Sr$_{2}$PdTiO$_{6}$ (P2$_{1}$/c) by r²SCAN → energy above hull 4 meV/atom, cohesive energy 5.48 eV/atom, density 5.90 g/cm³
LiPaTa$_{2}$O$_{8}$ (C2/m) by r²SCAN → energy above hull 83 meV/atom, cohesive energy 7.06 eV/atom, density 7.93 g/cm³, formation energy with spin-orbit coupling -3.188 eV/atom
Sr$_{2}$O(CN$_{2}$) (R$\bar{3}$m) by r²SCAN → energy above hull 27 meV/atom, cohesive energy 5.56 eV/atom, density 3.79 g/cm³
Cs2KMn(CN)6 (P21/c) by r²SCAN → energy above hull 135 meV/atom, cohesive energy 5.21 eV/atom, density 2.42 g/cm³
FeTiF6 (P-1) by r2SCAN+U → energy above hull 0.0 meV/atom, density 3.36 g/cm³
C$_{9}$H$_{6}$FNO$_{2}$ (P2$_{1}$/c) by r2SCAN+rVV10 → energy above hull 229 meV/atom, cohesive energy 5.35 eV/atom, density 1.65 g/cm³
Y$_{6}$MnBr$_{10}$ (P$\bar{1}$) by r2SCAN+rVV10 → energy above hull 48 meV/atom, cohesive energy 4.29 eV/atom, density 4.44 g/cm³
CsK$_{2}$In$_{3}$Br$_{6}$ (C2/m) by r2SCAN+rVV10 → energy above hull 54 meV/atom, cohesive energy 2.95 eV/atom, density 4.26 g/cm³
In$_{2}$O$_{3}$ (P6$_{3}$/mmc) by r²SCAN → energy above hull 95 meV/atom, cohesive energy 4.42 eV/atom, density 6.87 g/cm³ [experiment: In2O3 (cubic, Ia-3): cohesive energy = 2152 kJ/mol (atomization energy at 0 K); In2O3 (phase not stated): density = 7.179 g/cm³ (cubic)]
MnSO$_{4}$ (F$\bar{4}$3m) by r2SCAN+U → energy above hull 104 meV/atom, density 1.93 g/cm³ [experiment: MnSO4 (α, Cmcm): density = 3.46 g/cm³ (X-ray density, from lattice constants)]
Sn2P2S6 (R-3) by r2SCAN+rVV10 → energy above hull 65 meV/atom, cohesive energy 3.61 eV/atom, density 3.39 g/cm³, formation energy with spin-orbit coupling -0.358 eV/atom [experiment: Sn2P2S6 (monoclinic, second modification): density = 3.6 g/cm³]
Tb(SO$_{4}$)F·H$_{2}$O (P2$_{1}$/c) by r²SCAN (remark: 4f levels left out) → energy above hull 0.0 meV/atom, density 4.61 g/cm³
SrCuTaS4 (P21/m) by r2SCAN+rVV10 → energy above hull 105 meV/atom, cohesive energy 5.08 eV/atom, density 4.48 g/cm³, formation energy with spin-orbit coupling -1.259 eV/atom
Tl3Ac2NpTe6 (C2/m) by r2SCAN+rVV10 → energy above hull 21 meV/atom, cohesive energy 4.11 eV/atom, density 7.45 g/cm³
Dy$_{3}$S$_{2}$Cl$_{5}$ (Pnma) by r²SCAN (remark: 4f levels left out) → energy above hull 6 meV/atom, density 5.19 g/cm³
FrCa$_{2}$Ta$_{3}$O$_{10}$ (P4/mmm) by r²SCAN → energy above hull 31 meV/atom, density 7.06 g/cm³, formation energy with spin-orbit coupling -3.136 eV/atom
Na$_{2}$BrCl (R$\bar{3}$m) by r²SCAN → energy above hull 6 meV/atom, cohesive energy 3.14 eV/atom, density 2.78 g/cm³
FrRb$_{3}$Au$_{4}$ (R$\bar{3}$m) by r²SCAN → energy above hull 28 meV/atom, density 7.28 g/cm³, formation energy with spin-orbit coupling -0.239 eV/atom
pyrochlore Cd$_{2}$Os$_{2}$O$_{7}$ by r²SCAN → energy above hull 0.0 meV/atom, cohesive energy 4.72 eV/atom, density 8.99 g/cm³, formation energy with spin-orbit coupling -1.246 eV/atom
BiZn$_{2}$O$_{2}$(PO$_{4}$) (Pnma) by r²SCAN → energy above hull 11 meV/atom, cohesive energy 4.46 eV/atom, density 6.31 g/cm³, formation energy with spin-orbit coupling -1.854 eV/atom
NaRuP$_{2}$O$_{7}$ (C2) by r²SCAN → energy above hull 35 meV/atom, cohesive energy 5.12 eV/atom, density 4.02 g/cm³
Sr2OTe (P4/nmm) by r2SCAN+rVV10 → energy above hull 1 meV/atom, cohesive energy 4.85 eV/atom, density 4.94 g/cm³, formation energy with spin-orbit coupling -2.536 eV/atom
BiMg$_{2}$AlO$_{6}$ (R3) by r²SCAN → energy above hull 50 meV/atom, cohesive energy 4.95 eV/atom, density 5.97 g/cm³, formation energy with spin-orbit coupling -2.271 eV/atom
HfTi$_{2}$Pd$_{4}$Sb$_{4}$ (I$\bar{4}$2m) by r²SCAN → energy above hull 5 meV/atom, cohesive energy 4.53 eV/atom, density 8.27 g/cm³, formation energy with spin-orbit coupling -0.680 eV/atom